Computed values

Q: What does r²SCAN+rVV10 give for Li$_{2}$MnGeO$_{4}$ in Pmn2$_{1}$, no. 31?
A: The total spin moment is 0.00 μB/formula unit.

Task: estimate the r²SCAN result for Ba$_{6}$Zn$_{5}$ intermetallic in Immm, no. 71.
Answer: total spin moment 0.47 μB/formula unit